Task: estimate the r2SCAN+U result for CaLaMnNbO₆ (Pc).
Answer: single-crystal elastic constant C46 2.4 GPa

Q: What does r2SCAN give for Y₂Ir₅Ga₄ (Fmmm)?
A: The intraband plasma frequency is 3.43 eV, the rms electron group velocity at E_F is 4.06 ×10⁵ m/s, the electrical resistivity times electron MFP is 19.4 ×10⁻¹⁶ Ω m², the smallest intraband plasma frequency is 1.74 eV, the largest intraband plasma frequency is 4.97 eV and the best-axis ρλ is 10.7 ×10⁻¹⁶ Ω m².

Task: estimate the HSE06 result for ZnBeSiTe₄ (I4̄).
Answer: computed energy band gap 1.8 eV

Q: What does PBEsol with spin–orbit coupling give for YZnSn (P6₃/mmc)?
A: The plasma frequency ω_p is 2.6 eV, the root mean square electron velocity on the Fermi surface is 0.58 ×10⁶ m/s, the spin-summed Fermi-level DOS is 0.17 per eV per atom, the λ_ep is 0.13, the electron-phonon coupling parameter for transport is 0.13 and the phonon energy at which the cumulative transport electron-phonon coupling reaches half its total is 15 meV.

Q: What does r2SCAN give for the Zr 3d photoelectron line of zirconium tritelluride (P2₁/m) (reference: zirconium, in space group 194)?
A: The binding energy below the Fermi energy is 179.76 eV, the core-electron binding energy shift (ΔCEBE) is 0.96 eV, the core-level shift excluding final-state screening is 0.79 eV and the BE shift due to core-hole screening is 0.17 eV.

Q: What does r2SCAN+U give for Ba5Y8Ni4O21 (I4/m)?
A: The saturation magnetisation μ_0M_s is 0.087 T.

Q: What does r2SCAN+U give for Li₂CoCrO₄ (P2/m)?
A: The hole mass along the b-axis is 2.2 m_0 and the effective mass of holes at an angle of 8° to [101] is 27 m_0.

Q: What does PET-OMat-S (machine-learned potential) give for Co₂NiCuAl₄ (Amm2) (remark: without LO-TO splitting)?
A: The maximum zone-center phonon frequency (no LO-TO splitting) is 368 cm⁻¹.

Q: What does r2SCAN give for LiCdBO3 (P-1) (at 300 K)?
A: The lattice contribution to the thermal conductivity is 6.1 W/m-K, the monoisotopic lattice thermal conductivity is 6.3 W/m-K, the lattice thermal conductivity including grain-boundary scattering (100 nm grains) is 3.3 W/m-K, the lattice thermal diffusivity α_L is 2.4 mm²/s, the volumetric specific heat at constant volume is 2.52 MJ/(m³ K) and the heat-capacity-weighted anharmonic linewidth-to-frequency ratio in percent is 2.6.

Q: What does r2SCAN+U give for Zn₄MnO₅ (Cm)?
A: The electron effective mass m_n* (density of states) is 0.22 m_0, the effective density of states for electrons at T = 300 K is 2.6e+18 per cm³, the E(next same-spin CB) − E(lowest CB) is 1.66 eV, the effective mass of holes is 5.0 m_0, the density of states effective mass of holes is 6.5 m_0 and the effective density of states in the valence band at 300 K is 4.2e+20 per cm³.

Task: estimate the HSE03 result for ordered Hf₀.₅Ti₀.₅B₂ (I4̄m2).
Answer: computed energy band gap 0.0 eV

Task: estimate the r2SCAN result for Ag₂InGaSeTe₃ (P1) (at 6 GPa).
Answer: atomic volume 27 Å3/atom

Q: What does vdW-DF2 give for RbInSe (Cmcm)?
A: The lowest zone-centre optic mode frequency (negative when imaginary) is 26.28 cm⁻¹.

Task: estimate the r2SCAN shifted to the HSE06 gap result for Na₅CuO₂Se (P4/mmm).
Answer: direct optical absorption onset E_onset at 1 μm⁻¹ 3.41 eV, computed absorption onset relative to the band gap 0.50 eV, direct optical absorption onset E_onset at 10 μm⁻¹ 4.51 eV, direct contribution to the absorption coefficient at 589 nm 0.00 per μm and photovoltaic efficiency limit of a 0.5 μm film from direct optical transitions 1.6 %

Q: What does r2SCAN give for InRhF6 (R-3)?
A: The one-dimensional rms displacement of In atoms at 0 K is 0.035 angstrom, the one-dimensional rms displacement of Rh atoms at 0 K is 0.033 angstrom and the one-dimensional rms displacement of F atoms at 0 K is 0.063 angstrom.

Task: estimate the r2SCAN+rVV10 result for LiY(CN₂)₂ (Pbcn).
Answer: formation energy from the elements -0.9 eV atom⁻¹

Q: What does HSE06 give for Ca₂HfZrSbP₃ (Pm) (+0.5% biaxial strain in the (001) plane)?
A: The N(E) within ~0.2 eV of E_F is 0.102 states/eV per atom, the energy relative to the unstrained structure is 0.523 meV atom⁻¹ and the half-trace of the in-plane stress tensor (compression negative) is 0.710 GPa.

Q: What does MACE-MPA-0 (machine-learned potential) give for CaCdOS (P63mc)?
A: The bulk modulus B_0 is 68 GPa.

Task: estimate the LDA result for Ca₆HfO₈ (Fm3̄m) (remark: doubtful: it includes the strain energy of another functional's geometry).
Answer: formation energy from the elements -3.4 eV atom⁻¹

Q: What does r2SCAN+rVV10 give for Cs2Ag2MgBr6 (R-3m)?
A: The electron effective mass m* is 0.29 m_0.

Q: What does r2SCAN+SOC give for Ti₂InN (112̄0) (R3̄m) (6.1 Å film)?
A: The N(E) within ~0.2 eV of E_F is 0.620 states/eV per atom.

Q: What does r2SCAN with HSE06 band edges give for Zr on Sc's site in BaAgScS3 (Pnma) (remark: further charges may be stable)?
A: The zero-phonon line (ZPL) for hole capture at q = 0 is 1.46 eV, the reorganization energy for hole capture by the q = 0 defect is 0.29 eV, the mean phonon energy E_ph for capture of a hole by the 0 charge state is 31 meV, the lower bound on the Huang–Rhys factor S for hole capture in charge state 0 is 9.4, the classical activation barrier to radiationless hole capture at a centre of charge 0 is 1.19 eV and the free-to-bound emission peak (radiative hole capture, initial q = 0) is 1.17 eV.

Task: estimate the r2SCAN with spin–orbit coupling result for electrons as charge carriers in Sc₃IrC₄ (C2/m) (remark: The undoped crystal's own electrons and holes change the coefficient by 10 μV/K or more up to 10²¹ per cm³ at 300 K, up to 10²¹ at 600 K and up to 10²¹ at 900 K, and the second set's often at heavier doping and lower temperature too. Those values, of which some even have their sign reversed, hang on the overlap, and on giving electrons and holes the same relaxation time. r2SCAN can close a real gap).
Answer: Seebeck coefficient at 900 K and a carrier concentration of 1e+18 cm⁻³ 18 μV K⁻¹, Seebeck coefficient at 900 K and a carrier concentration of 1e+19 cm⁻³ 18 μV K⁻¹, Seebeck coefficient at 900 K and a carrier concentration of 1e+20 cm⁻³ 16 μV K⁻¹ and Seebeck coefficient at 900 K and a carrier concentration of 1e+21 cm⁻³ -7 μV K⁻¹

Task: estimate the TASK result for BaMoF₆ (R3̄).
Answer: N(E) within ~0.2 eV of E_F 1.018 states/eV per atom, spin polarisation near the Fermi level 100 % and highest spin magnetic moment among all atomic sites 1.859 μB

Q: What does r2SCAN+rVV10 give for cubic Nb (110) on top of tetragonal WSi₂ (110), lattice match 4?
A: The separation work is 4.81 J m-2, the minimum distance across the interface d_min is 2.65 angstrom and the contact potential difference is 0.373 eV.

Task: estimate the HISS result for a K_{Sr} center in strontium peroxide (Cmcm) (1 in 12).
Answer: computed widest band gap in the vicinity of the Fermi level 4.081 eV, computed E_gap (HOMO-LUMO) 1.066 eV, total spin moment per cell 1 μB and highest spin magnetic moment among all atomic sites 0.362 μB

Q: What does r2SCAN with spin–orbit coupling give for Y₂Ni₁₅Cu₂ (R3̄m)?
A: The m_orb(Y) for M ∥ c is -0.004 μB and the m_L(Y) with spins along the a direction is -0.002 μB.

Task: estimate the r2SCAN result for Ru₂VIn (P4/mmm).
Answer: formation energy from the elements -0.3 eV atom⁻¹

Q: What does PET-OMat-S (machine-learned potential) give for a V_{Hf}× center in HfTi₆Sn₄ (R3̄m) (44-atom cell, from the pure elements)?
A: The formation energy is 2.0 eV.

Task: estimate the HSE06 result for vanadium incorporated on the zirconium sublattice in ZrNiCu₄ (F4̄3m) (25% V).
Answer: N(E) within ~0.4 eV of E_F 0.354 states/eV per atom

Task: estimate the r2SCAN result for EuPdIn (P-62m).
Answer: intraband plasma frequency 2.11 eV, rms electron group velocity at E_F 2.35 ×10⁵ m/s, electrical resistivity times electron MFP 30.2 ×10⁻¹⁶ Ω m², smallest intraband plasma frequency 2.00 eV, largest intraband plasma frequency 2.30 eV and best-axis ρλ 25.9 ×10⁻¹⁶ Ω m²

Task: estimate the mTASK result for In₆N₂P₂SbAs (P1).
Answer: N(E) within ~0.4 eV of E_F 0.036 states/eV per atom